Simulation summary

## orthorhombic sodium barium beryllium iodide (Na₂BaBeI₆) (Cmc2₁)
diffusion Monte Carlo on cohesion (with LDA's fixed nodes) results
DMC atomization energy per atom: 2.98 eV per atom

## rhombohedral Be₄C₂NSc (R3m)
diffusion Monte Carlo on cohesion (with LDA's fixed nodes) results
DMC atomization energy per atom: 5.35 eV per atom

## orthorhombic strontium phosphide (Sr₃P₄) (Fdd2)
diffusion Monte Carlo on cohesion (with LDA's fixed nodes) results
DMC atomization energy per atom: 3.70 eV per atom